Within LDA, B$_2$NP in P$\bar{4}$m2 (ε_[001] = -0.5%, uniaxial) is found to have a volume of 8 Å³/atom.